The (110) face of Co2 Cu2 Ni1 in I4mm (film 3.5 angstroms in thickness) was studied in DFT-PBEsol, where its surface formation energy equals 2.32 J m⁻².
Within r²SCAN+rVV10, C14H16CuN2O6 in P-1 is found to have a volume per atom of 9.4 Å³/atom.
Within MACE-MPA-0 (machine-learned potential), PdPtGe in P63mc is found to have a ΔEf of -0.47 eV per atom.
Be1 Cd1 Zr1 in Cmcm was studied in DFT-r2SCAN, where its Zr 4d PDOS per atom integrated over occupied states equals 3.1, its DOS-weighted average of E − EF over occupied Zr 4d states equals -1.56 eV, its Cd 4d PDOS per atom integrated over occupied states equals 9.9 and its DOS-weighted average of E − EF over occupied Cd 4d states equals -9.25 eV.
Within DFT-r2SCAN, F3 O4 P1 Sn3 in R3 is found to have a rate of change of the band gap with pressure of -53.1 meV/GPa, a calculated change in band gap per unit volumetric strain of 0.91 eV, a calculated logarithmic volume derivative of the minimum direct bandgap of 2.81 eV and a bulk modulus of elasticity of 17.2 GPa.
Within DFT-r2SCAN, Au1 Pd2 Sc5 in I4/mcm is found to have a net spin magnetisation including spin-orbit coupling of 0.41 μB per formula unit.
Within r²SCAN+rVV10, Rb3 Sm1 Te6 Tm2 in C2/m is found to have a conduction-band effective mass of 0.49 m₀.
KBa2CeF8 in I-4m2 was studied in r²SCAN+U, where its depth of the other spin channel's band edge below the valence band maximum equals 4.32 eV and its energy separation between the spin-up and spin-down conduction band minima equals 0.84 eV.